Q: What does r²SCAN give for the (110) Ga9Pt2Tm3 surface (Immm)?
A: The surface energy is 1.30 J/m2.

Q: What does vdW-DF-C09 give for BiHgBaNa (F-43m) (+0.5% isotropic strain within the (111) plane) (remark: doubtful)?
A: The electron effective mass is 0.31 m_e.

Task: estimate the r²SCAN with HSE06 band edges result for substitutional O on the F site in scheelite-type ZnSrF4.
Answer: transition level below conduction band (+2/+1) 6.52 eV, transition level above valence band (+1/0) 1.78 eV, transition level below conduction band (+1/0) 5.82 eV, transition level above valence band (0/-1) 3.52 eV and transition level below conduction band (0/-1) 4.08 eV

Q: What does HSE give for an O interstitial in Ruddlesden-Popper ZrBa2O4 (I4/mmm) (remark: further charges may be stable)?
A: The transition level above valence band (0/-2) is 2.56 eV and the transition level below conduction band (0/-2) is 2.04 eV.

Q: What does r²SCAN give for Ta8OsGa7F48 (P1)?
A: The shear modulus is 4 GPa and the Young's modulus is 11 GPa.

Q: What does r²SCAN+rVV10 with HSE06 band edges give for a Sb vacancy in chalcopyrite-type SnZnSb2 (optimal growth conditions for forming the defect)?
A: The formation energy with Fermi level in mid gap is 1.40 eV.

Task: estimate the r²SCAN+rVV10 result for TaAlCl8 (Cmcm).
Answer: nearest neighbours (Al–Cl) 2.09 Å and nearest neighbours (Ta–Cl) 2.24 Å

Q: What does r²SCAN+rVV10 give for Y2Mn3P4 (Pnma)?
A: The magnetic moment is 0.00 μB/atom.

Q: What does r²SCAN+U give for MoCdTl2F6 (Fm-3m)?
A: The states at the Fermi level per eV per atom of its element (Tl 6s) is 0.026, the states at the Fermi level per eV per atom of its element (Tl 6p) is 0.28, the states at the Fermi level per eV per atom of its element (Cd 4d) is 0.00, the states at the Fermi level per eV per atom of its element (Mo 4d) is 0.13 and the states at the Fermi level per eV per atom of its element (F 2p) is 0.023.

Q: What does r²SCAN give for PdRu2Ti3 (P4/mmm)?
A: The states at the Fermi level per eV per atom of its element (Ti 3d) is 1.10, the states at the Fermi level per eV per atom of its element (Ru 4d) is 0.33 and the states at the Fermi level per eV per atom of its element (Pd 4d) is 0.62.

Q: What does r²SCAN+U, with HSE06's ε∞ give for rhombohedral FeBiO3?
A: The highest vibration at Γ, with the longitudinal shift is 654 cm⁻¹.

Q: What does HSE give for Co5GaS8 (F-43m)?
A: The electronic permittivity is 12.9, the refractive index is 3.59, the birefringence is 0.000, the reflectance below the gap is 0.318 and the electronic polarisability is 41.2 Å³ per formula unit.

Q: What does r²SCAN give for GeTeO5 (C2/c)?
A: The magnetic moment is 0.00 μB/atom.

Q: What does DFT-LDA give for InCdLiSe3 (Cm) (+2.4% isotropic strain within the (001) plane)?
A: The energy relative to the unstrained cell is 4.686 meV/atom and the mean in-plane stress, positive in tension is 1.234 GPa.

Q: What does r²SCAN give for GaRe2O6 (P-31m)?
A: The magnetic moment is 0.00 μB/atom.

Q: What does r²SCAN+rVV10 give for NdSe2 (P2_1/c) (remark: 4f levels left out)?
A: The gap slope with pressure is -57.4 meV/GPa, the calculated gap slope with log volume is 4.23 eV, the calculated least direct gap slope with log volume is 3.13 eV and the hydrostatic bulk modulus is 73.8 GPa.

Q: What does r²SCAN+U give for Ce2Ba3O6 (C2/m)?
A: The energy above hull is 99 meV/atom and the density is 5.86 g/cm³.

Task: estimate the r²SCAN+D3(BJ) result for ordered InP0.2As0.8 (I-4m2).
Answer: formation energy -0.37 eV/atom

Q: What does r²SCAN give for PdIrRhFe (P4mm)?
A: The sizes of spin moments (with spin-orbit coupling, Fe) is 3.22 μB and the sizes of spin moments (with spin-orbit coupling, Rh) is 0.45 μB.

Q: What does r²SCAN give for BaPt2As2 (C2/m)?
A: The quadrupole coupling size (As) is 101 MHz and the highest NQR line (As) is 53.5 MHz.

Task: estimate the r²SCAN result for Zn4AuCu15 (P4/mmm).
Answer: resistivity times mean free path along worst axis 9.76 ×10⁻¹⁶ Ω m²

Task: estimate the r²SCAN with spin–orbit coupling result for holes in MgCaS2 (R-3m).
Answer: highest power factor over relaxation time (with a coefficient of at least 100 microvolt per K, 300 K) 6.4 ×10¹⁰ W/(m K² s)

Q: What does r²SCAN give for Ni6FeW2 (C2/m)?
A: The largest spin moment within a sphere is 2.14 μB.

Q: What does r²SCAN shifted to the HSE06 gap give for LiTbSe2 (R-3m)?
A: The refractive index at 589 nm (across c) is 2.68 and the refractive index at 589 nm (along c) is 2.53.

Q: What does r²SCAN+rVV10 give for KLi2O3H3 (P2_1/m)?
A: The rms displacement along one axis at 298 K (K) is 0.137 Å, the rms displacement along one axis at 298 K (Li) is 0.116 Å, the rms displacement along one axis at 298 K (O) is 0.120 Å and the rms displacement along one axis at 298 K (H) is 0.162 Å.

Task: estimate the r²SCAN with HSE06 band edges result for substitutional S on the N site in Ba3P6O6N8 (P-3) (6g (0.02, 0.33, 0.4)).
Answer: emission width at 300 K (hole capture at charge -1) 0.78 eV

Q: What does DD-PBE0 give for Cs6Te2SeS (P3)?
A: The calculated smallest direct gap is 3.614 eV.

Task: estimate the r²SCAN result for PtBa (P6_3/mmc).
Answer: strongest Raman line 89 cm-1

Q: What does rMS-RPBEl give for substitutional Mg on the In site (site 4 of 5) in GaIn5P2Sb4 (Pmm2) (site fraction 1/10) (remark: doubtful)?
A: The net spin moment of the cell is 0.112 μB and the largest spin moment on one atom is 0.019 μB.

Task: estimate the anisotropic Eliashberg theory in r²SCAN result for Ga3CoYGe (Cmcm).
Answer: superconducting temperature by anisotropic Eliashberg theory in r2SCAN 0.0 K

Q: What does r²SCAN give for Pb5SrTe6 (C2/m)?
A: The lowest optical phonon at the zone centre (negative if imaginary) is 25.60 cm⁻¹.

Task: estimate the r²SCAN result for Ti8C2N (C2/m).
Answer: volume 13.9 Å³/atom